Calculated properties

[LDA] Cd₂SnPbPAs₃ (No. 1): unit cell volume = 215.6 Å³, number of atoms in the cell = 8, volume per atom = 26.95 Å³